Computed values

## tetragonal N3Nb4
DFT (r2SCAN) results
T_c (μ* = 0.10): 13 K
T_c (μ* = 0.16): 8.3 K

## Ge2Ni2Sr (I4/mmm, No. 139)
DFT (r2SCAN) results
T_c (μ* = 0.10): 4.4 K
T_c (μ* = 0.16): 2.6 K